At the LDA level, Cu2CdSnSe3S (Cm) shows a volume of the conventional unit cell (Z = 2) of 369.0 Å³.
At the r2SCAN+rVV10 level, ThOTe (P4/nmm) shows a volume of the conventional unit cell of 130.3 Å³, a number of formula units Z of 2 and a volume per atom of 21.71 Å³.
At the r2SCAN+rVV10 level, Ga2Se2S (Cc) shows a volume of the conventional unit cell of 473.4 Å³ and a number of formula units Z of 4.
At the r2SCAN+rVV10 level, Ac4Si2PO8Cl (P2_1/m) shows a volume of the conventional unit cell (32 atoms) of 552.0 Å³.